Calculated properties

EuGdSe₂ [No. 166] | r2SCAN+rVV10 | wavelength of the reflectance dip: 480 nm | dip reflectance: 10 %
FeAu₂ [No. 139] | DFT-r2SCAN | wavelength of the reflectance dip: 540 nm | dip reflectance: 60 %
Y₃In₂Al₂ [No. 12] | DFT-r2SCAN | wavelength of the reflectance dip: 420 nm | dip reflectance: 43 %
VFeCo [No. 107] | DFT-r2SCAN | wavelength of the reflectance dip: 530 nm | dip reflectance: 51 %
NiZn₅ [No. 38] | DFT-r2SCAN | wavelength of the reflectance dip: 680 nm | dip reflectance: 55 %
Y₄InGa₁₂ [No. 229] | DFT-r2SCAN | wavelength of the reflectance dip: 720 nm | dip reflectance: 68 %
Ca₃NTe [No. 221] | DFT-r2SCAN | wavelength of the reflectance dip: 600 nm | dip reflectance: 6 %
Ti₃Rh₂Cu [No. 65] | DFT-r2SCAN | wavelength of the reflectance dip: 510 nm | dip reflectance: 38 %
Mg6NiAg5 [Immm] | DFT-r2SCAN | wavelength of the reflectance dip: 620 nm | dip reflectance: 67 %
CaYRh₂Zn [No. 44] | DFT-r2SCAN | wavelength of the reflectance dip: 440 nm | dip reflectance: 44 %
Pu₂H₃Cl [No. 164] | DFT-r2SCAN | wavelength of the reflectance dip: 390 nm | dip reflectance: 15 %
Ba₃Ag₂Al₄ [No. 12] | DFT-r2SCAN | wavelength of the reflectance dip: 540 nm | dip reflectance: 45 %
CaAu₂Al₄Si [No. 129] | DFT-r2SCAN | wavelength of the reflectance dip: 670 nm | dip reflectance: 41 %
VSiTe [No. 129] | r2SCAN+rVV10 | wavelength of the reflectance dip: 420 nm | dip reflectance: 41 %
Ca3Zn4In2 [C2/m] | DFT-r2SCAN | wavelength of the reflectance dip: 390 nm | dip reflectance: 40 %
Zr₆C₃O₂N [No. 12] | DFT-r2SCAN | wavelength of the reflectance dip: 410 nm | dip reflectance: 19 %